Computed values

At the r2SCAN with spin–orbit coupling level, electrons as charge carriers in C1 Si7 (space group P4̄3m, cubic) (remark: The undoped crystal's own electrons and holes change the coefficient by 10 μV/K or more up to 10¹⁹ per cm³ at 300 K, up to 10²⁰ at 600 K and up to 10²⁰ at 900 K, and the second set's often at heavier doping and lower temperature too. Those values, of which some even have their sign reversed, hang on the overlap, and on giving electrons and holes the same relaxation time. r2SCAN can close a real gap. HSE06 gives these bands a gap of 0.20 eV) shows a thermopower S with 1e+18 carriers/cm³ at 900 K of 53 uV/K, a thermopower S with 1e+19 carriers/cm³ at 900 K of 47 uV/K, a thermopower S with 1e+20 carriers/cm³ at 900 K of -15 uV/K and a thermopower S with 1e+21 carriers/cm³ at 900 K of -78 uV/K.
At the HSE06 with spin–orbit coupling level, holes in rhombohedral LaGaO3 (space group R-3c) shows a thermopower S with 1e+18 carriers/cm³ at 900 K of 874 uV/K, a thermopower S with 1e+19 carriers/cm³ at 900 K of 676 uV/K, a thermopower S with 1e+20 carriers/cm³ at 900 K of 477 uV/K and a thermopower S with 1e+21 carriers/cm³ at 900 K of 281 uV/K.
At the r2SCAN with spin–orbit coupling level, holes in Ba4Bi2O (space group I4/mmm) (remark: The undoped crystal's own electrons and holes change the coefficient by 10 μV/K or more up to 10¹⁸ per cm³ at 600 K and up to 10¹⁹ at 900 K, and the second set's often at heavier doping and lower temperature too. Those values hang on the gap, and on giving electrons and holes the same relaxation time. r2SCAN usually makes a gap too narrow. HSE06 gives these bands a gap of 0.48 eV) shows a thermopower S with 1e+18 carriers/cm³ at 900 K of 60 uV/K, a thermopower S with 1e+19 carriers/cm³ at 900 K of 254 uV/K, a thermopower S with 1e+20 carriers/cm³ at 900 K of 146 uV/K and a thermopower S with 1e+21 carriers/cm³ at 900 K of 64 uV/K.
According to HSE06 with spin–orbit coupling, electrons as charge carriers in α-bismuth selenide has a thermopower S with 1e+19 carriers/cm³ at 900 K of -129 uV/K and a thermopower S with 1e+20 carriers/cm³ at 900 K of -107 uV/K.
At the r2SCAN with spin–orbit coupling level, electrons as charge carriers in Al1 B1 Ca1 O4 (space group Ccc2, orthorhombic) shows a thermopower S with 1e+18 carriers/cm³ at 900 K of -556 uV/K, a thermopower S with 1e+19 carriers/cm³ at 900 K of -358 uV/K and a thermopower S with 1e+20 carriers/cm³ at 900 K of -173 uV/K.
According to HSE06 with spin–orbit coupling, p-type carriers in O5 Se2 Ti2 Y2 (space group I4/mmm, tetragonal) has a thermopower S with 1e+18 carriers/cm³ at 900 K of 584 uV/K, a thermopower S with 1e+19 carriers/cm³ at 900 K of 428 uV/K, a thermopower S with 1e+20 carriers/cm³ at 900 K of 242 uV/K and a thermopower S with 1e+21 carriers/cm³ at 900 K of 134 uV/K.
At the HSE06 with spin–orbit coupling level, holes in cubic Na3PSe4 (space group I-43m) shows a thermopower S with 1e+18 carriers/cm³ at 900 K of 695 uV/K, a thermopower S with 1e+19 carriers/cm³ at 900 K of 497 uV/K, a thermopower S with 1e+20 carriers/cm³ at 900 K of 303 uV/K and a thermopower S with 1e+21 carriers/cm³ at 900 K of 138 uV/K.
At the r2SCAN with spin–orbit coupling level, electrons in BaCaAg2P2 (space group P-3m1) (remark: The undoped crystal's own electrons and holes change the coefficient by 10 μV/K or more up to 10¹⁸ per cm³ at 300 K, up to 10¹⁹ at 600 K and up to 10²⁰ at 900 K, and the second set's often at heavier doping and lower temperature too. Those values, of which some even have their sign reversed, hang on the gap, and on giving electrons and holes the same relaxation time. r2SCAN usually makes a gap too narrow. HSE06 gives these bands a gap of 0.55 eV) shows a thermopower S with 1e+18 carriers/cm³ at 900 K of 88 uV/K, a thermopower S with 1e+19 carriers/cm³ at 900 K of 32 uV/K, a thermopower S with 1e+20 carriers/cm³ at 900 K of -249 uV/K and a thermopower S with 1e+21 carriers/cm³ at 900 K of -135 uV/K.
At the HSE06 with spin–orbit coupling level, holes in Ag2Si2O5 (space group Pbcn) shows a thermopower S with 1e+18 carriers/cm³ at 900 K of 802 uV/K, a thermopower S with 1e+19 carriers/cm³ at 900 K of 604 uV/K, a thermopower S with 1e+20 carriers/cm³ at 900 K of 405 uV/K and a thermopower S with 1e+21 carriers/cm³ at 900 K of 207 uV/K.
At the r2SCAN with spin–orbit coupling level, p-type carriers in Ca3 Ga3 O14 Sb1 Si2 (space group P321, trigonal) (remark: The holes are so heavy that they may hop rather than move in bands, which the calculation assumes) shows a thermopower S with 1e+18 carriers/cm³ at 900 K of 879 uV/K, a thermopower S with 1e+19 carriers/cm³ at 900 K of 681 uV/K, a thermopower S with 1e+20 carriers/cm³ at 900 K of 482 uV/K and a thermopower S with 1e+21 carriers/cm³ at 900 K of 283 uV/K.
At the HSE06 with spin–orbit coupling level, electrons as charge carriers in Sr₂ZnZrS₅ (strontium zinc zirconium sulfide) (space group Cmc2₁, orthorhombic) shows a thermopower S with 1e+18 carriers/cm³ at 900 K of -619 uV/K, a thermopower S with 1e+19 carriers/cm³ at 900 K of -420 uV/K, a thermopower S with 1e+20 carriers/cm³ at 900 K of -224 uV/K and a thermopower S with 1e+21 carriers/cm³ at 900 K of -55 uV/K.
At the HSE06 with spin–orbit coupling level, electrons as charge carriers in Bi₂SnSe₄ (bismuth tin selenide) (space group R3̄m, rhombohedral) shows a thermopower S with 1e+18 carriers/cm³ at 900 K of 21 uV/K, a thermopower S with 1e+19 carriers/cm³ at 900 K of -38 uV/K and a thermopower S with 1e+20 carriers/cm³ at 900 K of -110 uV/K.
According to r2SCAN with spin–orbit coupling, p-type carriers in silicon monotelluride (SiTe) (space group Cmc2₁, orthorhombic) (remark: The undoped crystal's own electrons and holes change the coefficient by 10 μV/K or more up to 10¹⁸ per cm³ at 600 K and up to 10¹⁹ at 900 K, and the second set's often at heavier doping and lower temperature too. Those values, of which some even have their sign reversed, hang on the gap, and on giving electrons and holes the same relaxation time. r2SCAN usually makes a gap too narrow. HSE06 gives these bands a gap of 0.91 eV) has a thermopower S with 1e+18 carriers/cm³ at 900 K of -98 uV/K, a thermopower S with 1e+19 carriers/cm³ at 900 K of 325 uV/K, a thermopower S with 1e+20 carriers/cm³ at 900 K of 335 uV/K and a thermopower S with 1e+21 carriers/cm³ at 900 K of 151 uV/K.
According to r2SCAN with spin–orbit coupling, p-type carriers in B2 Ba2 S6 Sr1 (space group C2/m, monoclinic) has a thermopower S with 1e+18 carriers/cm³ at 900 K of 708 uV/K, a thermopower S with 1e+19 carriers/cm³ at 900 K of 510 uV/K, a thermopower S with 1e+20 carriers/cm³ at 900 K of 313 uV/K and a thermopower S with 1e+21 carriers/cm³ at 900 K of 130 uV/K.
According to r2SCAN with spin–orbit coupling, electrons as charge carriers in CaMgIn₄S₈ (calcium magnesium indium sulfide) (space group R3m, rhombohedral) has a thermopower S with 1e+18 carriers/cm³ at 900 K of -398 uV/K, a thermopower S with 1e+19 carriers/cm³ at 900 K of -211 uV/K and a thermopower S with 1e+20 carriers/cm³ at 900 K of -74 uV/K.
At the r2SCAN with spin–orbit coupling level, p-type carriers in monoclinic barium disilicate (remark: The holes are so heavy that they may hop rather than move in bands, which the calculation assumes) shows a thermopower S with 1e+18 carriers/cm³ at 900 K of 830 uV/K, a thermopower S with 1e+19 carriers/cm³ at 900 K of 631 uV/K, a thermopower S with 1e+20 carriers/cm³ at 900 K of 434 uV/K and a thermopower S with 1e+21 carriers/cm³ at 900 K of 241 uV/K.